Calculated properties

At the rVV10 level, Sn2Pb2STe2Se (Pm) shows a direction-averaged hole mass m_h (harmonic mean) of 0.445 m0. According to r2SCAN+rVV10, NbCo₅ (Cmmm) (fixed NbIr₅ cell) has a DOS within ~0.2 eV of E_F of 0.960 states/eV per atom, a spin polarisation of the electronic states near the Fermi level of -9.82 % and a highest spin moment of any atom of 1.922 μB. According to r2SCAN, 2H-AgGaO₂ has an average on-site IFC (Ag) of 142 N/m, an average on-site IFC (Ga) of 269 N/m and an average on-site IFC (O) of 222 N/m. At the r2SCAN level, a H interstitial in Hf₅Si₄ (P4₁2₁2) shows a binding energy of a single interstitial H atom of 0.38 eV, a relaxation volume of one H interstitial of 1.0 Å3 and a difference in total cell magnetic moment (with minus without one interstitial H atom) of 0.00 μB. According to r2SCAN+U, V4O3F9 (P1) has an energy above hull (E_hull) of 16 meV/atom and a density of 3.50 g/cm3. At the r2SCAN level, VRhP (P6̄2m) shows an E_f of -0.88 eV atom⁻¹. At the r2SCAN level, BiScO₃ (Pnma) (remark: without LO-TO splitting) shows an ω_max(Γ) of 664 1/cm. At the PBEsol level, Mg₂TiO₄ (P4₁22) shows a volume per atom of 10.7 A^3/atom.